Simulation summary

compound & space group & case & functional & remark & result \\
\hline
Si5O(PO4)6 & R-3 & - & DFT-r2SCAN & - & specific heat (300 K) 0.716 J g⁻¹ K⁻¹ \\
CuScSnTe$_3$ & Pnma, #62 & - & r²SCAN+rVV10 & - & principal component of the electric field gradient at the copper site -1.35 ×10²¹ V/m²; electric field gradient asymmetry η at the copper nucleus 0.87; unsigned quadrupole coupling constant (QCC) of Cu 7.19 MHz; highest NQR transition frequency for Cu 4.02 MHz; principal component of the electric field gradient at the scandium site -1.02 ×10²¹ V/m²; electric field gradient asymmetry η at the scandium nucleus 0.68 \\
film of Cr$_3$C$_2$(001) on K$_2$Te(110) & - & - & r²SCAN+rVV10 & this method failed a lab check: work of separation & W$_{sep}$ 1.00 J m-2 \\
Ir$_2$TiZr$_2$ & Immm, #71 & - & DFT-r2SCAN & - & plasma frequency ω$_p$ 3.74 eV; root-mean-square Fermi velocity 3.26 ×10⁵ m/s; product of resistivity and mean free path 12.3 ×10⁻¹⁶ Ω m²; ħω_p,min 3.68 eV; maximum Drude plasma frequency 3.84 eV; ρ × λ (best axis) 11.7 ×10⁻¹⁶ Ω m² \\
MnPt$_4$Sc$_3$ & P4/mmm, #123 & - & DFT-r2SCAN & - & Mn spin moment magnitude (with SOC) 4.18 μB \\
CdMgSeTe & Cc, #9 & - & r²SCAN+rVV10 & - & effective mass m$_n$* for electrons 3° away from the c axis 0.18 m₀; electron effective mass perpendicular to that direction 0.17 m₀ \\
ReGaSi & P4/nmm & holes & r²SCAN with spin–orbit coupling & The undoped crystal's own electrons and holes change the coefficient by 10 μV/K or more up to 10¹⁸ per cm³ at 300 K, up to 10¹⁹ at 600 K and up to 10²⁰ at 900 K, and the second set's often at heavier doping and lower temperature too. Those values hang on the gap, and on giving electrons and holes the same relaxation time. HSE06 gives these bands a gap of 0.63 eV & S at carrier concentration 1e+18 cm⁻³ and T = 600 K 63 μV/K; S at carrier concentration 1e+19 cm⁻³ and T = 600 K 221 μV/K; S at carrier concentration 1e+20 cm⁻³ and T = 600 K 158 μV/K; S at carrier concentration 1e+21 cm⁻³ and T = 600 K 41 μV/K \\
Rb$_2$S$_3$SeY$_2$ & P3m1, #156 & - & r²SCAN+rVV10 & - & V/N 27.7 Å³/atom \\
NbTa$_3$W$_8$ & P3m1, #156 & neutral vacant tantalum site (Va$_{Ta}$) (next to 1 Nb and 7 W), 36-atom simulation cell, with respect to the elemental phases & DFT-HSE06 & doubtful: it includes the strain energy of another functional's geometry & defect formation enthalpy ΔH$_f$ 4.42 eV \\
Al$_2$Mn$_2$Sb (11$\bar{1}$) & C2/m, #12 & - & DFT-r2SCAN & - & surface energy per unit area 0.56 J m-2 \\
AgAlSe$_2$ & P$\bar{4}$m2, #115 & +3% biaxial strain in (001), no Poisson relaxation & DFT-PBEsol & - & median energy of optical transitions 4.527 eV; strain-induced change in total energy 15.68 meV/atom; mean biaxial stress (tension positive) 3.404 GPa \\
AlFe$_3$Sc$_2$ & P6$_3$/mmc, #194 & - & DFT-r2SCAN & - & distance between nearest iron atoms 2.44 Å; nearest-neighbour Fe–Al distance 2.55 Å; nearest-neighbour Sc–Fe distance 2.93 Å \\